{"compound": "Ag1 Ga1 Mg2 S4", "space_group": "I-42m, tetragonal", "system": "Mg-site Al", "method": "DD-RSH-CAM", "remark": "further charges may be stable", "trap level Et − Ev (1+/0) [eV]": 4.05, "trap depth Ec − Et (1+/0) [eV]": 0.06}
{"compound": "F3 In1", "space_group": "R-3c, rhombohedral", "system": "In-site Zn", "method": "HSE06", "remark": "further charges may be stable", "trap level Et − Ev (0/1−) [eV]": 1.67, "trap depth Ec − Et (0/1−) [eV]": 4.78}